Computed values

| compound | symmetry | theory | result |
|---|---|---|---|
| KAuS2 | Pbam | r2SCAN meta-GGA | unit cell volume (Z = 4) 405.4 Å³ |
| HgBi4P2 | C2/m | r²SCAN+rVV10 | cell volume (Z = 2) 417.3 Å³; volume per atom 29.81 Å³ |
| GeSiN2O | Cm | SevenNet-0 (machine-learned potential) | volume of the conventional unit cell (Z = 4) 261.3 Å³ |
| PtCu15 | P-6m2 | GFN1-xTB (tight binding) | unit cell volume 226.0 Å³; number of atoms in the cell 16; volume per atom 14.12 Å³ |
| Hf2ZnN | R-3m | r²SCAN+D3(BJ)-ATM | cell volume (hexagonal axes) 183.0 Å³; number of formula units Z 3; volume per atom 15.25 Å³ |
| MgLi2SiSe4 | I-42m | r²SCAN-L | conventional cell volume (Z = 2) 370.6 Å³; volume per atom 23.16 Å³ |
| Li2AuAlAs2 | Ibam | r²SCAN+rVV10 | cell volume 429.1 Å³; number of atoms in the cell 24 |
| RbMnAlF6 | Imma | r²SCAN+U | volume of the unit cell 526.3 Å³; number of atoms in the cell 36 |
| Sc2CoSi2 | P4/mbm | DFT (PBEsol) | unit cell volume (Z = 2) 154.3 Å³; volume per atom 15.43 Å³ |
| Ta5VPd2 | P-4m2 | DFT (PBEsol) | unit cell volume 131.2 Å³; number of atoms in the cell 8 |
| Y2PtSi | Amm2 | r2SCAN meta-GGA | cell volume 178.6 Å³; number of formula units Z 2; volume per atom 22.33 Å³ |
| BiSb3S4Te2 | Cm | rVV10 | unit-cell volume 567.0 Å³; number of formula units Z 2; volume per atom 28.35 Å³ |